Crystal & Symmetry & Case & Method & Mean electron effective mass [m_e] \\
\hline
Tl2CdGeS4 & I-42m & - & GLLB-SC & 0.50 \\
orthorhombic LaYGa2O6 & Pmc2_1 & - & r2SCAN meta-GGA & 0.52 \\
orthorhombic Mg3Sn5O8 & Cmm2 & 2D sheet, 2 ML & HLE17 & 1.93 \\
orthorhombic Cs4Ag2BiSb & Amm2 & - & r2SCAN+rVV10 & 0.47 \\